{"compound": "Ba3Mg3In8", "space_group": "Immm", "method": "r2SCAN", "shear modulus [GPa]": 26.3, "Young's modulus [GPa]": 64.2, "Poisson ratio": 0.22, "density [g/cm³]": 5.69, "hydrostatic bulk modulus [GPa]": 38.1, "universal anisotropy index": 0.53}
{"compound": "glassy 30Ga2O3·23.8Al2O3·46.2ZnO", "method": "r2SCAN with HSE06's shift", "remark": "a learned potential made the glass", "refractive index at 633 nm": 1.834}
{"compound": "cubic LaAlO3(110)/TiN(100) interface", "method": "r2SCAN+rVV10", "remark": "an idealized interface; this method failed its lab check", "inverse interface capacitance with relaxed ions [m²/F]": -0.8, "added equivalent oxide thickness with relaxed ions [Å]": -0.3}
{"compound": "BaNbO2N", "space_group": "P4mm", "method": "r2SCAN", "remark": "signs depend on the cell's orientation", "ions' part of the Pockels coefficient (r51) [pm/V]": -15.9, "ions' part of the Pockels coefficient (r13) [pm/V]": -4.29, "ions' part of the Pockels coefficient (r33) [pm/V]": -3.07}
{"compound": "rubidium germanium tribromide", "space_group": "Pna2_1", "method": "HSE06", "calculated least direct gap [eV]": 2.52, "calculated band gap with spin-orbit coupling [eV]": 2.46, "experimental value": "RbGeBr3 (perovskite): band gap = 2.74 eV"}
{"compound": "NiRuTeO6", "space_group": "P-31c", "method": "r2SCAN+U", "density [g/cm³]": 6.43}
{"compound": "SrAu6Al", "space_group": "P4/mmm", "method": "r2SCAN", "mean Bader charge (Sr) [e]": 1.48, "mean Bader charge (Au) [e]": -0.59, "mean Bader charge (Al) [e]": 2.09}
{"compound": "(10-10) Hf6Sb2As surface", "space_group": "P-62m", "system": "slab thickness = 19.4 Å", "method": "r2SCAN", "remark": "doubtful: the cells may differ in a second way, such as a distortion that only some of them made, so their differences needn't come from the stated change", "density of states within about 0.2 eV of the Fermi level [states/eV per atom]": 0.612}
{"compound": "CuNbF6", "space_group": "R-3", "method": "r2SCAN", "highest polar longitudinal frequency [cm-1]": 626}
{"compound": "CaAg4P2", "space_group": "Cmmm", "system": "+0.8% (001) biaxial strain", "method": "PET-MAD-S 1.6 (machine-learned potential)", "lowest optical phonon at the zone centre (negative if imaginary) [cm⁻¹]": 63.54}
{"compound": "Mn3Fe2Co2", "space_group": "Fmmm", "system": "uniaxial strain ε = +0.8% along [001]", "method": "r2SCAN", "lattice constant a [Å]": 2.966, "lattice constant b [Å]": 4.187, "lattice constant c [Å]": 28.95, "density [g/cm³]": 7.287, "mean distance to the nearest neighbour [Å]": 2.467, "shortest distance from Co to its first shell of neighbours [Å]": 2.418}
{"compound": "TaNb4Ir5", "space_group": "P4/mmm", "method": "r2SCAN", "permittivity at 633 nm (ε1)": 15, "permittivity at 633 nm (ε2)": 22}
{"compound": "glassy 67.5HfO2·32.5La2O3", "method": "r2SCAN+rVV10", "remark": "a learned potential made the glass", "density [g/cm³]": 7.755, "Young's modulus [GPa]": 105.022, "mean coordination of the cations": 6.577, "mean bond length [Å]": 2.310, "formation energy [eV/atom]": -3.766}
{"compound": "Rb2LiCoBr6", "space_group": "P-3m1", "method": "r2SCAN+U+rVV10", "quadrupole coupling size (Li) [MHz]": 0.026, "highest NQR line (Li) [MHz]": 0.013, "field gradient Vzz (Co) [×10²¹ V/m²]": -16.2, "field gradient's asymmetry (Co)": 0.16, "quadrupole coupling size (Co) [MHz]": 164, "highest NQR line (Co) [MHz]": 35.1}
{"compound": "ordered GaP0.8Sb0.2", "space_group": "Imm2", "system": "+1% biaxial strain parallel to (100), zero out-of-plane strain", "method": "GFN1-xTB (tight binding)", "remark": "without LO-TO splitting", "highest zone-center phonon [cm-1]": 324}
{"compound": "Mn2SnO4", "space_group": "Imma", "system": "at 300 K", "method": "r2SCAN+U", "lattice thermal conductivity (a) [W/(m K)]": 13, "lattice thermal conductivity (b) [W/(m K)]": 16, "lattice thermal conductivity (c) [W/(m K)]": 12}
{"compound": "(100) AgV3O8 surface", "space_group": "P2_1/m", "system": "O termination above V, from the bulk band edges", "method": "HSE06", "surface ionization energy [eV]": 7.33}
{"compound": "FeCoPt6", "space_group": "I4/mmm", "method": "SevenNet-0 (machine-learned potential)", "shear modulus (Hill average) [GPa]": 54.11, "Young's modulus (Hill average) [GPa]": 145.3, "elastic constant C11 [GPa]": 218.6, "elastic constant C12 [GPa]": 148.7, "elastic constant C13 [GPa]": 130.4, "elastic constant C33 [GPa]": 160.8}
{"compound": "Ru3Al5", "space_group": "P4mm", "method": "PBEsol", "lowest optical phonon at the zone centre (negative if imaginary) [cm⁻¹]": 62.57, "resistivity from phonons at 300 K (in the basal plane) [μΩ cm]": 25.78, "resistivity from phonons at 300 K (along c) [μΩ cm]": 85.70, "electron-phonon coupling constant λ": 0.867, "electrons' mean free path at 300 K [nm]": 6.356}
{"compound": "glassy Ge10Te77Se13", "method": "r2SCAN+rVV10", "remark": "a learned potential made the glass", "density [g/cm³]": 5.39}
{"compound": "LaFeGa6", "space_group": "P4/mmm", "method": "r2SCAN", "largest spin moment within a sphere [μB]": 2.31}
{"compound": "(010) Sr2Zn3O5 surface", "space_group": "Immm", "system": "slab thickness = 6.3 Å", "method": "LDA", "surface ionization energy [eV]": 4.12}
{"compound": "YMnIrSi2", "space_group": "I-4m2", "method": "r2SCAN", "volume [Å³/atom]": 16.3}
{"compound": "Mn4Al3Si5", "space_group": "C2", "method": "r2SCAN", "formation energy [eV/atom]": -0.21}
{"compound": "EuCrGeO5", "space_group": "Pbam", "method": "r2SCAN+U", "nearest neighbours (Ge–O) [Å]": 1.77, "nearest neighbours (Cr–O) [Å]": 1.94, "nearest neighbours (Eu–O) [Å]": 2.31}
{"compound": "β-Ga1.5In0.5O3/β-Ga1.75In0.25O3 interface, strained to β-Ga1.75In0.25O3 (001)", "method": "a dielectric-dependent hybrid + spin-orbit coupling", "remark": "this method failed a lab check: barrier for holes", "hole barrier from the first layer into the second [eV]": 0.053}
{"compound": "Ca2Si5N8", "space_group": "Cc", "method": "r2SCAN", "percent change of axes for 1 percent of volume (a)": 0.28, "percent change of axes for 1 percent of volume (b)": 0.30, "percent change of axes for 1 percent of volume (c)": 0.37}
{"compound": "AuSiAs", "space_group": "P1", "system": "neutral arsenic vacancy, 36-atom host supercell, chemical potentials taken from the elemental phases", "method": "HSE06", "remark": "doubtful: it includes the strain energy of another functional's geometry", "formation energy [eV]": 3.04}
{"compound": "indium manganite", "space_group": "P6_3/mmc", "method": "r2SCAN+U", "nearest neighbours (Mn–O) [Å]": 1.91, "nearest neighbours (In–O) [Å]": 2.20}
{"compound": "NbSbO4", "space_group": "Pnna", "method": "r2SCAN shifted to the HSE06 gap", "refractive index at 589 nm (along a)": 2.43, "refractive index at 589 nm (along b)": 2.36, "refractive index at 589 nm (along c)": 2.37, "experimental value": "NbSbO4 (stibiocolumbite, Pna21): refractive index = 2.419 (single crystal, at 589 nm, middle principal value), refractive index = 2.3977 (at 589 nm, least principal value, natural mineral, may contain Ta)"}
{"compound": "Bi(01-12)/CsAuCl3(001) interface", "method": "r2SCAN+rVV10", "shortest distance across [Å]": 3.45, "interface dipole [eV]": -0.11}
{"compound": "(11-20) Y2CuAs2 surface", "space_group": "P6_3/mmc", "system": "slab thickness = 4.1 Å", "method": "SOGGA", "work function [eV]": 3.65}